At the MACE-MPA-0 (machine-learned potential) level, monoclinic BaSbAs2 in C2/m shows a conventional cell volume of 495.4 Å³ and a number of formula units Z of 4.
At the SevenNet-0 (machine-learned potential) level, hcp Al in P63/mmc shows a unit-cell volume of 32.91 Å³ and a number of atoms in the cell of 2.
According to DFT-PBE, Ta2Si in I4/mcm has a conventional cell volume of 195.3 Å³ and a number of atoms in the cell of 12.
At the DFT (LDA) level, In3GaAs3P in Cm shows a conventional cell volume of 404.0 Å³ and a number of formula units Z of 2.
At the DFT-PBE level, orthorhombic Sn2In3Ag3 in Pmm2 shows a cell volume V (Z = 1) of 192.6 Å³ and a volume per atom of 24.07 Å³.
At the r2SCAN+rVV10 level, monoclinic ScHoO2Cl2 in P21/m shows a unit cell volume (12 atoms) of 195.0 Å³ and a volume per atom of 16.25 Å³.
According to DFT-r2SCAN, cubic Be17Ru3 in Im-3 has a unit cell volume (160 atoms) of 1440 Å³.
At the DFT-r2SCAN level, rhombohedral MnMo6 in R-3 shows a volume of the conventional unit cell (hexagonal axes) of 321.9 Å³ and a number of atoms in the cell of 21.
At the r2SCAN+rVV10 level, orthorhombic GaY2P3 in Pnma shows a unit-cell volume of 517.7 Å³ and a number of atoms in the cell of 24.
At the HISS+SOC level, V2Fe in P-3m1 shows a cell volume V of 70.19 Å³, a number of formula units Z of 2 and a volume per atom of 11.70 Å³.
At the DFT (LDA) level, half-Heusler BiIrHf shows a volume of the conventional unit cell (Z = 4) of 253.5 Å³.
According to Vashishta (force field), 2H-SiC in P63mc has a unit cell volume (Z = 2) of 40.69 Å³.